| Crystal | Space group | Case | Functional | Remark | Surface energy γ [J/m²] |
|---|---|---|---|---|---|
| MoFeSi | Pnma | (112) surface | r2SCAN meta-GGA | - | 2.20 |
| V3GeC | Cmcm | (130) slab, Ge-terminated, with 3 V beneath | r2SCAN meta-GGA | - | 1.77 |
| Ti-W-Al compound TiW2Al | Fm-3m | (331) slab | r2SCAN meta-GGA | perhaps lowered by a distortion | 1.81 |
| Ba(C6H4O2N)(NO3) | P-1 | (001) surface | r2SCAN+rVV10 | - | 0.33 |
| Sr-Pd-In compound SrPdIn4 | Cmcm | (010) slab | r2SCAN meta-GGA | - | 0.76 |
| molybdenum cobalt nickel silicide Mo3CoNi2Si3 | Imm2 | (100) slab, 7.4 Å slab | r2SCAN+rVV10 | - | 2.22 |
| ordered GaAs0.8Sb0.2 | I-4 | (100) slab, 18.2 Å slab | DFT-LDA | doubtful: it includes the strain energy of another functional's geometry | 1.04 |
| lanthanum yttrium oxide LaYO3 | P6/mmm | (10-11) slab, 12.1 Å slab | DFT (PBEsol) | - | 0.75 |
| hafnium aluminum nitride Hf5Al3N | P6_3/mcm | (20-21) slab | r2SCAN meta-GGA | - | 2.17 |
| InSbSnS | R3m | (11-20) surface, 4.8 Å film | r2SCAN+rVV10 | - | 0.40 |
| Mn-Be compound MnBe2 | P6_3/mmc | (0001) slab | r2SCAN meta-GGA | - | 2.62 |
| mercury tin sulfide HgSn15S16 | Cmc2_1 | (112) slab | r2SCAN+rVV10 | perhaps lowered by a distortion | 0.44 |
| BaLaGaO4 | P212121 | (111) surface | r2SCAN meta-GGA | - | 1.08 |
| Fe-Pt compound Fe7Pt6 | R-3m | (10-11) slab, 12.2 Å slab | MEAM (force field) | - | 2.46 |
| P2O5 | Pnma | (013) surface | r2SCAN meta-GGA | - | 0.48 |
| zinc-blende ZnPo | - | (211) slab | r2SCAN+rVV10 | - | 0.49 |
| promethium yttrium silicide Pm2YSi2 | P4/mbm | (100) slab | r2SCAN meta-GGA | - | 1.25 |
| Zr3O | R-3c | (11-23) surface, ending in half a plane of O over 3 Zr | r2SCAN meta-GGA | - | 1.82 |
| platinum zinc phosphide Pt5ZnP | P4/mmm | (101) slab, terminated by half a layer of Pt, with Pt and Pt beneath | r2SCAN meta-GGA | - | 1.83 |
| HgGe2O5 | P-1 | (001) slab | r2SCAN meta-GGA | - | 0.62 |
| U-In compound UIn3 | Pm-3m | (111) slab, UIn3-terminated, with UIn3 beneath | r2SCAN meta-GGA | - | 0.99 |
| K6Sn2SiS9 | Pnma | (010) surface | r2SCAN meta-GGA | - | 0.32 |
| scandium sulfide Sc4S | R-3m | (10-11) slab, Sc-terminated, with Sc and S beneath | r2SCAN meta-GGA | - | 1.21 |
| Ti-Ta compound TiTa | P4/nmm | (100) slab, 4.9 Å slab | SG4 | - | 2.21 |